DFT results

| compound | symmetry | case | method | remark | effective mass of electrons [mₑ] |
|---|---|---|---|---|---|
| C22H16Cd2N6O8 | P-1 | - | r²SCAN+rVV10 | - | 9.70 |
| TlBaNpS4 | I4mm | - | r²SCAN+rVV10 | - | 4.80 |
| K3NaZn2F8 | P-3m1 | - | r²SCAN | - | 0.64 |
| K3AlF6 | Fm-3m | - | r²SCAN | - | 0.56 |
| AlSi2HS | P3m1 | - | TASK | - | 0.56 |
| K6EuI8 | Fm-3m | - | r²SCAN+rVV10 | - | 0.36 |
| Cs3Cr2O8H | C2/m | - | r²SCAN | - | 4.20 |
| MgSrZn2O4 | I-42m | - | GGA-PBEsol | - | 0.25 |
| As2S2Se | P21/c | 2D slab, 1 layer | HISS | - | 0.69 |
| NaTlSe | Pnma | - | r²SCAN+rVV10 | - | 0.43 |
| C10H8O3 | P-1 | - | r²SCAN+rVV10 | - | 4.30 |
| CsK2TlCl4 | P2/m | - | r²SCAN+rVV10 | - | 0.76 |
| Al7GaP3As4Sb | Pm | - | r²SCAN | - | 0.31 |
| Cs2SrMnI6 | Fm-3m | - | HSEsol | - | 0.28 |
| Cd4ZnTe5 | I-4m2 | - | GGA-PBEsol | - | 0.06 |
| C7H11NO4 | P21 | at 4 GPa | r²SCAN+D3(BJ) | doubtful: two programs disagree under rVV10 | 3.93 |